Computed values

MnAlGeO5 in #58; r²SCAN+U; EFG tensor eigenvalue V_zz for Mn: 2.05 ×10²¹ V/m²; asymmetry parameter η of the Mn EFG tensor: 0.01; modulus of the manganese nuclear quadrupole coupling e²Qq/h: 16.3 MHz; highest nuclear quadrupole resonance frequency of manganese: 4.90 MHz; EFG tensor eigenvalue V_zz for Al: -0.90 ×10²¹ V/m²; asymmetry parameter η of the Al EFG tensor: 0.77
Y2MnIr4Si3 in P-4m2; r2SCAN; EFG tensor eigenvalue V_zz for Y: 3.21 ×10²¹ V/m²; asymmetry parameter η of the Y EFG tensor: 0.15; EFG tensor eigenvalue V_zz for Mn: 1.43 ×10²¹ V/m²; asymmetry parameter η of the Mn EFG tensor: 0.00; modulus of the manganese nuclear quadrupole coupling e²Qq/h: 11.4 MHz; highest nuclear quadrupole resonance frequency of manganese: 3.43 MHz
MnAg4Au5 in P4/mmm; r2SCAN; EFG tensor eigenvalue V_zz for Mn: 0.43 ×10²¹ V/m²; asymmetry parameter η of the Mn EFG tensor: 0.00; modulus of the manganese nuclear quadrupole coupling e²Qq/h: 3.44 MHz; highest nuclear quadrupole resonance frequency of manganese: 1.03 MHz
Sr2PtAg2 intermetallic in #63; r2SCAN; EFG tensor eigenvalue V_zz for Sr: 5.54 ×10²¹ V/m²; asymmetry parameter η of the Sr EFG tensor: 0.56; modulus of the strontium nuclear quadrupole coupling e²Qq/h: 40.9 MHz; highest nuclear quadrupole resonance frequency of strontium: 6.64 MHz
samarium cobalt antimonide (SmCoSb3) in #57; r2SCAN; EFG tensor eigenvalue V_zz for Co: 1.75 ×10²¹ V/m²; asymmetry parameter η of the Co EFG tensor: 0.69; modulus of the cobalt nuclear quadrupole coupling e²Qq/h: 17.8 MHz; highest nuclear quadrupole resonance frequency of cobalt: 3.62 MHz
rubidium potassium gold arsenide (Rb2KAu3As2) in #166; r²SCAN+rVV10; EFG tensor eigenvalue V_zz for Rb: 2.07 ×10²¹ V/m²; asymmetry parameter η of the Rb EFG tensor: 0.00; modulus of the rubidium nuclear quadrupole coupling e²Qq/h: 6.69 MHz; highest nuclear quadrupole resonance frequency of rubidium: 3.34 MHz; EFG tensor eigenvalue V_zz for K: -1.22 ×10²¹ V/m²; asymmetry parameter η of the K EFG tensor: 0.00
HfFe6Zn6 in Immm; r2SCAN; EFG tensor eigenvalue V_zz for Hf: 6.92 ×10²¹ V/m²; asymmetry parameter η of the Hf EFG tensor: 0.48; modulus of the hafnium nuclear quadrupole coupling e²Qq/h: 564 MHz; highest nuclear quadrupole resonance frequency of hafnium: 118 MHz
Cu2AuAsS4 in #121; r2SCAN; EFG tensor eigenvalue V_zz for Cu: -1.30 ×10²¹ V/m²; asymmetry parameter η of the Cu EFG tensor: 0.00; modulus of the copper nuclear quadrupole coupling e²Qq/h: 6.94 MHz; highest nuclear quadrupole resonance frequency of copper: 3.47 MHz; EFG tensor eigenvalue V_zz for As: 0.03 ×10²¹ V/m²; EFG tensor eigenvalue V_zz for S: 17.7 ×10²¹ V/m²
SrAu12 intermetallic in #139; r2SCAN; EFG tensor eigenvalue V_zz for Sr: 0.73 ×10²¹ V/m²; asymmetry parameter η of the Sr EFG tensor: 0.00; modulus of the strontium nuclear quadrupole coupling e²Qq/h: 5.36 MHz; highest nuclear quadrupole resonance frequency of strontium: 0.894 MHz
thallium lanthanum indium chloride (Tl2LaInCl6) in #14; r²SCAN+rVV10; EFG tensor eigenvalue V_zz for Tl: 4.09 ×10²¹ V/m²; asymmetry parameter η of the Tl EFG tensor: 0.73; EFG tensor eigenvalue V_zz for La: -1.93 ×10²¹ V/m²; asymmetry parameter η of the La EFG tensor: 0.31; modulus of the lanthanum nuclear quadrupole coupling e²Qq/h: 9.63 MHz; highest nuclear quadrupole resonance frequency of lanthanum: 2.04 MHz
La4CoAl intermetallic in #216; r2SCAN; EFG tensor eigenvalue V_zz for Co: 4.22 ×10²¹ V/m²; asymmetry parameter η of the Co EFG tensor: 0.00; modulus of the cobalt nuclear quadrupole coupling e²Qq/h: 42.8 MHz; highest nuclear quadrupole resonance frequency of cobalt: 9.18 MHz; EFG tensor eigenvalue V_zz for Al: 0.24 ×10²¹ V/m²; asymmetry parameter η of the Al EFG tensor: 0.00
Ba3Y2O5Cl2 in I4/mmm; r2SCAN; EFG tensor eigenvalue V_zz for Y: 12.2 ×10²¹ V/m²; asymmetry parameter η of the Y EFG tensor: 0.00; EFG tensor eigenvalue V_zz for Cl: 1.08 ×10²¹ V/m²; asymmetry parameter η of the Cl EFG tensor: 0.00; modulus of the chlorine nuclear quadrupole coupling e²Qq/h: 2.13 MHz; highest nuclear quadrupole resonance frequency of chlorine: 1.06 MHz
SrCu2Bi2 intermetallic in #11; r²SCAN+rVV10; EFG tensor eigenvalue V_zz for Sr: 1.14 ×10²¹ V/m²; asymmetry parameter η of the Sr EFG tensor: 0.24; modulus of the strontium nuclear quadrupole coupling e²Qq/h: 8.41 MHz; highest nuclear quadrupole resonance frequency of strontium: 1.40 MHz
VNi6 intermetallic in #166; r2SCAN; EFG tensor eigenvalue V_zz for V: 0.57 ×10²¹ V/m²; asymmetry parameter η of the V EFG tensor: 0.00; modulus of the vanadium nuclear quadrupole coupling e²Qq/h: 0.719 MHz; highest nuclear quadrupole resonance frequency of vanadium: 0.154 MHz
Sc2PtAl intermetallic in #25; r2SCAN; EFG tensor eigenvalue V_zz for Al: 0.83 ×10²¹ V/m²; asymmetry parameter η of the Al EFG tensor: 0.12; modulus of the aluminum nuclear quadrupole coupling e²Qq/h: 2.96 MHz; highest nuclear quadrupole resonance frequency of aluminum: 0.884 MHz
La3NiSn7 intermetallic in #38; r2SCAN; EFG tensor eigenvalue V_zz for Ni: -0.75 ×10²¹ V/m²; asymmetry parameter η of the Ni EFG tensor: 0.89; modulus of the nickel nuclear quadrupole coupling e²Qq/h: 2.94 MHz; highest nuclear quadrupole resonance frequency of nickel: 1.65 MHz